Sc2Ru3Si (space group P63/mmc) by DFT (r2SCAN) → states at the Fermi level per eV per atom of its element (Sc 3d) 0.48, states at the Fermi level per eV per atom of its element (Ru 4d) 0.75, states at the Fermi level per eV per atom of its element (Si 3p) 0.25
Ca2Cu5Al12 (space group R-3m) by DFT (r2SCAN) → states at the Fermi level per eV per atom of its element (Ca 3d) 0.26, states at the Fermi level per eV per atom of its element (Cu 3d) 0.089, states at the Fermi level per eV per atom of its element (Al 3p) 0.23
CaLaAl (space group No. 194) by DFT (r2SCAN) → states at the Fermi level per eV per atom of its element (Ca 3d) 0.091, states at the Fermi level per eV per atom of its element (La 5d) 0.28, states at the Fermi level per eV per atom of its element (La 4f) 0.026, states at the Fermi level per eV per atom of its element (Al 3p) 0.13
C14 PrMn2 (space group No. 194) by DFT (r2SCAN) → states at the Fermi level per eV per atom of its element (Pr 5d) 0.75, states at the Fermi level per eV per atom of its element (Mn 3d) 0.34
Ti6MoFe5 (space group No. 65) by DFT (r2SCAN) → states at the Fermi level per eV per atom of its element (Ti 3d) 0.38, states at the Fermi level per eV per atom of its element (Mo 4d) 0.56, states at the Fermi level per eV per atom of its element (Fe 3d) 0.69
Co5Ir (space group No. 65) by DFT (r2SCAN) → states at the Fermi level per eV per atom of its element (Co 3d) 0.68, states at the Fermi level per eV per atom of its element (Ir 5d) 0.67
ScZr2Ru (space group No. 71) by DFT (r2SCAN) → states at the Fermi level per eV per atom of its element (Sc 3d) 0.43, states at the Fermi level per eV per atom of its element (Zr 4d) 0.69, states at the Fermi level per eV per atom of its element (Ru 4d) 0.23
La3Au3Zn8 (space group No. 12) by DFT (r2SCAN) → states at the Fermi level per eV per atom of its element (La 5d) 1.01, states at the Fermi level per eV per atom of its element (La 4f) 0.12, states at the Fermi level per eV per atom of its element (Au 5d) 0.065, states at the Fermi level per eV per atom of its element (Zn 3d) 0.008
FeRh2Pt (space group No. 119) by DFT (r2SCAN) → states at the Fermi level per eV per atom of its element (Fe 3d) 0.39, states at the Fermi level per eV per atom of its element (Rh 4d) 1.24, states at the Fermi level per eV per atom of its element (Pt 5d) 0.63
Mg2AgAu (space group P4/mmm) by DFT (r2SCAN) → states at the Fermi level per eV per atom of its element (Ag 4d) 0.026, states at the Fermi level per eV per atom of its element (Au 5d) 0.043
EuMo2Ge2N (space group No. 123) by DFT (r2SCAN) → states at the Fermi level per eV per atom of its element (Eu 5d) 0.31, states at the Fermi level per eV per atom of its element (Eu 4f) 0.69, states at the Fermi level per eV per atom of its element (Mo 4d) 1.04, states at the Fermi level per eV per atom of its element (Ge 4s) 0.016, states at the Fermi level per eV per atom of its element (Ge 4p) 0.25, states at the Fermi level per eV per atom of its element (N 2p) 0.15
Hf4Al2CN (space group No. 164) by DFT (r2SCAN) → states at the Fermi level per eV per atom of its element (Hf 5d) 0.58, states at the Fermi level per eV per atom of its element (Al 3p) 0.16, states at the Fermi level per eV per atom of its element (C 2p) 0.048, states at the Fermi level per eV per atom of its element (N 2p) 0.042
LaY5Cu4 (space group P4/mmm) by DFT (r2SCAN) → states at the Fermi level per eV per atom of its element (La 5d) 1.53, states at the Fermi level per eV per atom of its element (La 4f) 0.17, states at the Fermi level per eV per atom of its element (Y 4d) 0.78, states at the Fermi level per eV per atom of its element (Cu 3d) 0.091
Pt4GaGe (space group P4/mmm) by DFT (r2SCAN) → states at the Fermi level per eV per atom of its element (Pt 5d) 0.092, states at the Fermi level per eV per atom of its element (Ga 4s) 0.031, states at the Fermi level per eV per atom of its element (Ga 4p) 0.11, states at the Fermi level per eV per atom of its element (Ge 4s) 0.022, states at the Fermi level per eV per atom of its element (Ge 4p) 0.16
Hf2FeAl3 (space group No. 194) by DFT (r2SCAN) → states at the Fermi level per eV per atom of its element (Hf 5d) 0.83, states at the Fermi level per eV per atom of its element (Fe 3d) 0.93, states at the Fermi level per eV per atom of its element (Al 3p) 0.14
LaRhCu (space group Imma) by DFT (r2SCAN) → states at the Fermi level per eV per atom of its element (La 5d) 0.49, states at the Fermi level per eV per atom of its element (La 4f) 0.061, states at the Fermi level per eV per atom of its element (Rh 4d) 0.22, states at the Fermi level per eV per atom of its element (Cu 3d) 0.082